Crystal & Space group & System & Method & Remark & Result \\
\hline
lithium hexafluoroplumbate & P-31m, #162 & - & DFT (PBEsol) & - & volume 11.4 Å³/atom \\
Pbca HfO2(011) on P63/mmc Ti(0001) & - & - & r²SCAN+rVV10 & this method missed its lab check & out-of-plane high-frequency dielectric constant of the film 4.80 \\
gallium antimonide-I & - & Fe at an interstitial site & r²SCAN+rVV10 with HSE06 band edges & further charges may be stable & luminescence band width at 300 K for capture of a hole by the defect with charge 0 0.20 eV \\
InAl(BO3)2 & R-3, #148 & for T = 300 K & r2SCAN meta-GGA & - & third- to second-order force ratio F3/F2 in percent at classical thermal displacements 12; % of heat-carrying phonon scattering from 4ph processes 3; wave-like tunneling share of κL in percent 2 \\
Fm-3m NdSb(100) on C2/m CuAl(001) & - & - & r²SCAN+rVV10 & - & work of interfacial separation 1.63 J/m^2; shortest interfacial contact distance 2.57 Å; contact potential difference Φ(NdSb) − Φ(CuAl) -0.516 eV \\
Sn2SSe3 & P2/m & sheet, 1 layer & PET-OMAD-S+D3(BJ) (machine-learned potential) & - & energy of cleavage 0.56 J/m^2 \\
V8O15 (vanadium oxide) & P-1, #2 & - & r²SCAN+U & - & elastic constant C24 4.1 GPa; elastic constant C25 5.4 GPa; elastic constant C26 -13.3 GPa; elastic constant C34 18.4 GPa; elastic constant C35 5.3 GPa; elastic constant C36 8.5 GPa \\
Zr-Co-Au-Al compound Zr3Co2AuAl3 & P-62m, #189 & - & r2SCAN meta-GGA & - & number of electrons in occupied 4d states per Zr atom 3.1; occupied Zr 4d band centre relative to EF -2.23 eV; number of electrons in occupied 3d states per Co atom 7.8; occupied Co 3d band centre relative to EF -2.12 eV; number of electrons in occupied 5d states per Au atom 9.5; occupied Au 5d band centre relative to EF -6.36 eV \\
CaAgScF6 & P42nm & holes & r²SCAN + SOC & The holes are so heavy that they may hop rather than move in bands, which the calculation assumes & Seebeck coefficient α for a doping density of 1e+18/cm³ at 300 K 815 μV K⁻¹; Seebeck coefficient α for a doping density of 1e+19/cm³ at 300 K 616 μV K⁻¹; Seebeck coefficient α for a doping density of 1e+20/cm³ at 300 K 417 μV K⁻¹; Seebeck coefficient α for a doping density of 1e+21/cm³ at 300 K 213 μV K⁻¹ \\
Ta-Ni-Co-Cu compound TaNiCo2Cu2 & Imm2, #44 & - & TM & - & formation energy 0.03 eV atom⁻¹ \\
Re2SbO6 & C2/c, #15 & holes & HSE06 + SOC & - & Seebeck coefficient α for a doping density of 1e+18/cm³ at 600 K -7 μV K⁻¹; Seebeck coefficient α for a doping density of 1e+19/cm³ at 600 K -7 μV K⁻¹; Seebeck coefficient α for a doping density of 1e+20/cm³ at 600 K -7 μV K⁻¹; Seebeck coefficient α for a doping density of 1e+21/cm³ at 600 K -10 μV K⁻¹ \\
PtSnMoS6 (platinum tin molybdenum sulfide) & P3m1, #156 & - & DFT-LDA & doubtful: it includes the strain energy of another functional's geometry & formation energy -0.54 eV atom⁻¹ \\
Nb-Fe-Ir-Ga compound NbFeIrGa & F-43m, #216 & - & r²SCAN + SOC & - & MAE/V -3.30 MJ/m³; E_MAE -1.2 meV per magnetic atom \\
BiSc4TeSe2 & P2/m, #10 & - & r2SCAN meta-GGA & - & density of electronic states at εF 0.52 per eV per atom \\
NaCr2ThO8 (sodium chromium thorium oxide) & I-4m2, #119 & - & r²SCAN+U shifted to the HSE06 gap & - & long-wavelength index of refraction 2.12; clamped-ion dielectric permittivity ε(∞) 4.50; refractive index at 589 nm 2.37; optical anisotropy Δn in the long-wavelength limit 0.068; double refraction for 589 nm light 0.031; direct absorption edge (α = 1 μm⁻¹) 2.32 eV \\
LaNiB3O7 & Cmme, #67 & for T = 300 K & r²SCAN+U & - & lattice thermal conductivity κL in the a direction 11 W/(m K); lattice thermal conductivity along the b axis 11 W/(m K); lattice thermal conductivity along the c axis 11 W/(m K) \\